Calculated properties

r²SCAN+rVV10 gives CsBiGeI6 (P312) a distance to the convex hull of 63 meV atom⁻¹, a cohesion energy of 2.48 eV atom⁻¹, a mass per unit volume of 4.43 g/cm^3 and a formation energy per atom including spin-orbit coupling of -0.646 eV atom⁻¹.